Calculated properties

ZnSr (P6₃/mmc) by r2SCAN+rVV10 -> unit-cell volume (Z = 4) 271.8 Å³
Pd₂RuMg₃Ge₃ (P6̄2m) by GGA-PBEsol -> unit-cell volume 142.9 Å³, number of atoms in the cell 9
MoTaAgO₆ (P3̄1c) by r²SCAN -> unit-cell volume (18 atoms) 233.6 Å³, volume per atom 12.98 Å³
potassium dititanate (C2/m) by GGA-PBEsol -> unit-cell volume 277.9 Å³, number of atoms in the cell 18
NiIrGe₂ (Pmn2₁) by GGA-PBE -> unit-cell volume 120.2 Å³, number of atoms in the cell 8, volume per atom 15.02 Å³
MgBa₂B₂S₆ (C2/m) by PET-MAD-S 1.6 (machine-learned potential) -> unit-cell volume (22 atoms) 497.2 Å³
Y8Ga3Te4Se (R-3m) by r2SCAN+rVV10 -> unit-cell volume (hexagonal axes) 1307 Å³, number of formula units Z 3, volume per atom 27.22 Å³
PbCd₃S₃Se (P4/mmm) by TM -> unit-cell volume 177.7 Å³, number of atoms in the cell 8
ReO3-type scandium fluoride by rev-vdW-DF2 -> unit-cell volume (Z = 1) 66.12 Å³
Zn₇SrGe₈As₁₆ (P4̄) by HSE06 -> unit-cell volume 761.3 Å³, number of atoms in the cell 32, volume per atom 23.79 Å³
BaSbO₃ (R3̄) by r2SCAN+rVV10 -> unit-cell volume (hexagonal axes) 453.3 Å³, number of formula units Z 6
HfGe₂Si₃N₈ (Cm) by GGA-PBEsol -> unit-cell volume 272.6 Å³, number of formula units Z 2
SnNbF6 (C2/m) by r²SCAN -> unit-cell volume 298.7 Å³, number of atoms in the cell 16
Ca2SeTe (P-6m2) by r²SCAN -> unit-cell volume (4 atoms) 144.8 Å³
chalcopyrite CuGaSe2 (I-42d) by rVV10 -> unit-cell volume 370.4 Å³, number of formula units Z 4
ReTeSe (P1̄) by r2SCAN+rVV10 -> unit-cell volume 278.2 Å³, number of formula units Z 4